{"formula": "tetragonal Cu1 Ir2 Rh1", "sg": "I4̄m2, No. 119", "case": "using the Ir₂RhPt cell parameters", "xc": "HSEsol", "mean density of states in a window of roughly ±0.2 eV centred on E_F [states/eV per atom]": 0.759, "avg. Fermi velocity v_F [10⁵ m/s]": 4.774}
{"formula": "orthorhombic Co2 La1 Y1", "sg": "Amm2, No. 38", "case": "(010)-oriented surface, 10.0 Å thick layer", "xc": "OFR2", "mean density of states in a window of roughly ±0.2 eV centred on E_F [states/eV per atom]": 1.023}
{"formula": "Al3 Mg1 Ru2", "case": "slab model of the (110) surface, slab thickness of about 9 Å, surface indexed in the ordered cell", "xc": "HSE06", "mean density of states in a window of roughly ±0.2 eV centred on E_F [states/eV per atom]": 0.331}
{"formula": "tetragonal Co1 Pd1", "sg": "P4/mmm, No. 123", "xc": "PBEsol", "mean density of states in a window of roughly ±0.2 eV centred on E_F [states/eV per atom]": 1.214, "avg. Fermi velocity v_F [10⁵ m/s]": 3.198, "degree of spin polarisation around E_F [%]": -75.92, "highest spin moment of any atom [Bohr magnetons]": 1.856, "experiment": "Co1 Pd1 (phase not stated): ordered moment = 2 μB (for Co, neutron diffraction)"}
{"formula": "HfTe2", "sg": "P-3m1", "case": "at 1 GPa", "xc": "r2SCAN+rVV10", "mean density of states in a window of roughly ±0.2 eV centred on E_F [states/eV per atom]": 0.189, "avg. Fermi velocity v_F [10⁵ m/s]": 3.913}
{"formula": "orthorhombic Ir5 Ni3", "sg": "Cmmm, No. 65", "xc": "r2SCAN", "mean density of states in a window of roughly ±0.2 eV centred on E_F [states/eV per atom]": 1.531}
{"formula": "monoclinic Rh1 Ta1", "sg": "P2₁/m, No. 11", "xc": "optB88-vdW", "mean density of states in a window of roughly ±0.2 eV centred on E_F [states/eV per atom]": 0.678, "avg. Fermi velocity v_F [10⁵ m/s]": 4.659}
{"formula": "monoclinic Li1 Ta2", "sg": "P2₁/m, No. 11", "case": "under 5 GPa", "xc": "r2SCAN+SOC", "mean density of states in a window of roughly ±0.2 eV centred on E_F [states/eV per atom]": 0.947}
{"formula": "rhombohedral La1 P2 Sc1", "sg": "R3̄m, No. 166", "xc": "PBEsol", "mean density of states in a window of roughly ±0.2 eV centred on E_F [states/eV per atom]": 0.147}
{"formula": "orthorhombic Ir5 Re1", "sg": "Cmmm, No. 65", "case": "+3% equibiaxial strain in (001), other strain components zero", "xc": "WC", "mean density of states in a window of roughly ±0.2 eV centred on E_F [states/eV per atom]": 0.840}
{"formula": "monoclinic Al2 In1", "sg": "C2/m, No. 12", "xc": "HSE06", "mean density of states in a window of roughly ±0.2 eV centred on E_F [states/eV per atom]": 0.367}
{"formula": "rhombohedral Ca1 In2 Pt4 Sn1", "sg": "R3̄m, No. 166", "xc": "r2SCAN", "remark": "doubtful: it relaxed to a cell whose proportions differ from the given one's by over 8%", "mean density of states in a window of roughly ±0.2 eV centred on E_F [states/eV per atom]": 0.324}